r2SCAN+rVV10 run on CsEuSiS4 (P212121), at 300 K finished: median vg (heat carriers, lowest-κ direction) = 1.2 km/s, median phonon lifetime (heat-carrying modes, minimum-κ direction) = 16 ps
r²SCAN run on Au2InLaO4 (Pbcn) finished: computed Eg = 2.10 eV
r²SCAN run on GaMn2Ti (P4/mmm) finished: Vzz(Mn) = -3.12 ×10²¹ V/m², asymmetry parameter η of the Mn EFG tensor = 0.06, magnitude of CQ(Mn) = 24.9 MHz, highest pure quadrupole resonance frequency of manganese = 7.47 MHz, Vzz(Ti) = -1.82 ×10²¹ V/m², asymmetry parameter η of the Ti EFG tensor = 0.00
PET-OMat-S (machine-learned potential) run on GaVZr (I4/mmm), same cell size and shape as ZrVSn finished: lowest zone-center optical phonon frequency (negative if imaginary) = 87.27 cm-1
MACE-MPA-0 (machine-learned potential) run on Cs2SnGeCl2Br4 (Cm), 1 + 1 superlattice finished: enthalpy of formation = -1.40 eV/atom
r2SCAN+rVV10 run on C2/m NbSb2(20-1) on P-3m1 MgI2(0001) (remark: this method failed a lab check: work of separation) finished: separation work = 0.231 J m-2
r²SCAN run on AlGaInP4Sb (Pm) finished: cell volume per atom = 23.3 Å³ per atom
r2SCAN shifted to the HSE06 gap run on rubidium indium molybdate (Pnma) finished: lowest photon energy with direct absorption coefficient α_dir ≥ 1 μm⁻¹ = 5.44 eV, computed blueshift of the absorption onset from the bandgap = 0.06 eV, lowest photon energy with direct absorption coefficient α_dir ≥ 10 μm⁻¹ = 5.70 eV, direct absorption coefficient at 589 nm = 0.00 per μm, limiting efficiency of a 0.5-micrometre-thick solar cell based on the direct absorption spectrum = 0.0 %
r²SCAN run on GeRuSc (P-62m) finished: superconducting Tc for a Coulomb pseudopotential of 0.10 = 0.37 K, superconducting Tc for a Coulomb pseudopotential of 0.16 = 0.00 K
r2SCAN+rVV10 run on CsLiP2S8U (R-3c) finished: enthalpy of formation = -1.05 eV/atom
r2SCAN+rVV10 run on Ag2HfK2S4 (C222) finished: energy above the convex hull = 44 meV/atom, energy of cohesion = 4.18 eV/atom, volumetric mass density = 4.31 g/cc, heat of formation with spin-orbit effects included = -1.160 eV/atom
r²SCAN run on Au2Ba8Ge (Cm) finished: barium 5p occupation number per atom = 6.0, Ba 5p-band center vs. EF (occupied states) = -14.53 eV, gold 5d occupation number per atom = 9.8, Au 5d-band center vs. EF (occupied states) = -4.56 eV, germanium 4s occupation number per atom = 1.8, Ge 4s-band center vs. EF (occupied states) = -7.37 eV
r²SCAN run on orthorhombic lanthanum cuprate, (001) surface plane finished: surface energy σ = 1.02 J m-2
r²SCAN run on beta-silicon nitride (P6_3/m), (B_Si + Si_N) complex (remark: B_Si–Si_N(0) can rearrange into a lower defect; B_Si–Si_N can rearrange into a lower defect) finished: transition level ε(0/1+) measured from the VBM = 1.16 eV
r²SCAN run on As2LaRh2 (I4/mmm) finished: density of states at the Fermi level = 0.90 per eV per atom
r²SCAN run on P6Rh7Sr2 (P-42_1m) finished: shear modulus G = 61.8 GPa, modulus of elasticity = 162 GPa, ν = 0.31, volumetric mass density = 7.08 g/cc, bulk modulus of elasticity = 141 GPa, universal elastic anisotropy (AU) = 0.10
r2SCAN+rVV10 shifted to the HSE06 gap run on C3H10Cl2N2O4 (P-1) finished: lowest photon energy with direct absorption coefficient α_dir ≥ 1 μm⁻¹ = 7.81 eV, computed blueshift of the absorption onset from the bandgap = 0.26 eV, lowest photon energy with direct absorption coefficient α_dir ≥ 10 μm⁻¹ = 9.00 eV, direct absorption coefficient at 589 nm = 0.00 per μm, limiting efficiency of a 0.5-micrometre-thick solar cell based on the direct absorption spectrum = 0.0 %
r2SCAN+rVV10 run on C10H18N2O6 (P21) finished: enthalpy of formation = -0.49 eV/atom
r²SCAN run on Ca2PtY (P4mm) finished: L* = 84, a* = -2, CIELAB b* = 15, C* = 16
r2SCAN+rVV10 run on amorphous 69.4SiO2·17.6Al2O3·12.9ZrO2 (remark: a learned potential made the glass; the cells have voids; this method failed its lab check; its conductivities tend to be low) finished: vibrational thermal conductivity at 600 K in the Allen–Feldman model = 1.01 W/mK
r2SCAN with spin–orbit coupling run on calcium gallate (Ama2), n-type carriers finished: thermopower at 300 K for a doping level of 1e+18 cm⁻³ = -369 μV K⁻¹, thermopower at 300 K for a doping level of 1e+19 cm⁻³ = -182 μV K⁻¹, thermopower at 300 K for a doping level of 1e+20 cm⁻³ = -54 μV K⁻¹
r2SCAN with spin–orbit coupling run on Cu2S2SiTe2Zn (C2), hole-type charge carriers (remark: The undoped crystal's own electrons and holes change the coefficient by 10 μV/K or more up to 10¹⁸ per cm³ at 900 K, and the second set's often at heavier doping and lower temperature too. Those values hang on the gap, and on giving electrons and holes the same relaxation time. r2SCAN usually makes a gap too narrow. HSE06 gives these bands a gap of 1.66 eV) finished: thermopower at 300 K for a doping level of 1e+18 cm⁻³ = 490 μV K⁻¹, thermopower at 300 K for a doping level of 1e+19 cm⁻³ = 303 μV K⁻¹, thermopower at 300 K for a doping level of 1e+20 cm⁻³ = 167 μV K⁻¹, thermopower at 300 K for a doping level of 1e+21 cm⁻³ = 86 μV K⁻¹
r²SCAN run on IrNb2V (Ama2) finished: intraband plasma frequency = 3.90 eV, √⟨v_F²⟩ = 4.12 ×10⁵ m/s, ρλ = 14.1 ×10⁻¹⁶ Ω m², smallest intraband plasma frequency = 3.85 eV, maximum plasma frequency = 3.99 eV, ρ × λ (best axis) = 13.6 ×10⁻¹⁶ Ω m²
r²SCAN run on Al4Ta2Zr (I4/mmm) finished: highest phonon energy ħω_max = 54 meV
r2SCAN+rVV10 run on Cs2BiBr5 (Pnma) finished: shortest Bi–Br bond length = 2.84 Å, shortest Cs–Br bond length = 3.53 Å
PBE0 run on Ag7Au8BaF32 (I422) finished: computed Eg = 0.00 eV
LDA run on Hg2Al (P63mc) finished: cell volume per atom = 21.5 Å³ per atom
r2SCAN+U run on Ac2NiO4 (I4/mmm) finished: root-mean-square displacement of Ni along one axis at 0 K = 0.040 Å, root-mean-square displacement of Ac along one axis at 0 K = 0.030 Å, root-mean-square displacement of O along one axis at 0 K = 0.064 Å
r2SCAN+rVV10 run on Nb(110) on top of Mg3BN3(10-10) (remark: this method failed a lab check: work of separation) finished: separation work = 1.92 J m-2
HSE06 run on LiNO3·3H2O (Cmcm) finished: computed lowest direct bandgap = 5.58 eV, computed fundamental gap including spin–orbit effects = 5.45 eV
r²SCAN run on Ag3AuPd2 (Cmmm) finished: density of states at the Fermi level = 0.30 per eV per atom
HSE06 run on MoNbW4 (C2/m), pressurized to 6 GPa finished: cell volume per atom = 15.7 Å³ per atom